First-principles data

Formula & Space group & Method & Remark & Result \\
\hline
Ru2MoW & Pmmm & rev-vdW-DF2 & - & unit-cell volume 58.57 Å³; number of formula units Z 1; volume per atom 14.64 Å³ \\
Ag3Zr2 & P4/nmm & PBEsol & - & unit-cell volume 187.4 Å³; number of formula units Z 2 \\
Nb3AlO9 & Pmc21 & r2SCAN & - & volume of the conventional unit cell (Z = 2) 307.6 Å³; volume per atom 11.83 Å³ \\
NbCuO4 & P21/c & r2SCAN & - & unit cell volume (12 atoms) 132.8 Å³; volume per atom 11.07 Å³ \\
Ga2Sr3O6 & I4/mmm & LDA & - & unit cell volume 288.1 Å³; number of atoms in the cell 22 \\
SnIrLu & P-62m & PBEsol & - & conventional cell volume (9 atoms) 178.1 Å³ \\
Nb4O5 & P42/nmc & r2SCAN & - & cell volume (18 atoms) 213.5 Å³; volume per atom 11.86 Å³ \\
SnTiO4 & Cmmm & r2SCAN & - & cell volume 135.0 Å³; number of atoms in the cell 12 \\
Ta2Ge & I4/mcm & PBEsol & - & volume of the unit cell (12 atoms) 198.0 Å³ \\
Sc6ZnP2 & P-62m & r2SCAN & - & volume of the unit cell 176.8 Å³; number of formula units Z 1 \\
HgPbSe2 & R-3m & PET-OMAD-S (machine-learned potential) & - & unit cell volume (hexagonal axes) 304.4 Å³; number of atoms in the cell 12; volume per atom 25.36 Å³ \\
Ga3AgY3 & C2/m & r2SCAN & - & unit cell volume (28 atoms) 634.8 Å³ \\
HfZnCu2S4 & P-42m & LDA & - & unit-cell volume (8 atoms) 149.4 Å³ \\
VCa3CAs2 & P-6m2 & r2SCAN & - & unit cell volume (7 atoms) 157.8 Å³ \\
Au3La4Ge & Pmm2 & r²SCAN+SOC & - & volume of the unit cell (Z = 1) 221.4 Å³ \\
RuCuIr2 & Fm-3m & LDA & doubtful & unit cell volume (16 atoms) 213.3 Å³ \\
rutile MgF2 & P42/mnm & MACE-MPA-0 (a learned potential that was trained on PBE), at its own relaxed structure and not DFT's & - & cell volume 68.52 Å³; number of atoms in the cell 6; volume per atom 11.42 Å³ \\
InHgPSe & Pmn21 & r2SCAN & - & volume of the unit cell (8 atoms) 218.6 Å³ \\
Ga2Rh5Ca2Sb & P4/mbm & r2SCAN & - & conventional cell volume 339.8 Å³; number of formula units Z 2 \\
Al4Ag8Y & I4/mmm & r2SCAN & - & volume of the conventional unit cell 456.3 Å³; number of atoms in the cell 26 \\
InGa4BAs6 & P3m1 & LDA & - & unit-cell volume (Z = 1) 259.0 Å³; volume per atom 21.58 Å³ \\
ZnCdMg2O4 & I-42m & r²SCAN+rVV10 & - & unit cell volume 203.0 Å³; number of formula units Z 2 \\
NaNO3 & C2/c & r2SCAN & - & unit-cell volume (Z = 4) 254.6 Å³; volume per atom 12.73 Å³ \\
Bi2AlPbLi & Pmmm & PET-OMAD-S (machine-learned potential) & doubtful: it relaxed to a cell whose proportions differ from the given one's by over 8% & cell volume (Z = 1) 158.6 Å³ \\
TiWCAs & P63mc & r²SCAN-L & - & unit cell volume 106.8 Å³; number of atoms in the cell 8 \\
SnPbSeTe & P4/mmm & revTPSS & - & conventional cell volume 122.8 Å³; number of formula units Z 1 \\
PtGd2BaO5 & P4/mbm & PBE & - & unit cell volume (Z = 2) 264.6 Å³ \\
Mn2CoCsO6 & C2/m & r²SCAN+U & - & unit cell volume 298.2 Å³; number of formula units Z 2 \\
Bi6Ba6ICl29 & C2 & HSEsol & - & unit cell volume (Z = 2) 3096 Å³ \\
In4Al2Ca3 & C2/m & PET-OMAD-S (machine-learned potential) & - & unit cell volume 439.6 Å³; number of atoms in the cell 18 \\
LiF & P42/mnm & r²SCAN+rVV10 & - & unit cell volume (Z = 4) 81.20 Å³ \\
AuRbH2 & R-3m & PBEsol & - & unit cell volume (hexagonal axes) 290.4 Å³; number of atoms in the cell 12; volume per atom 24.20 Å³ \\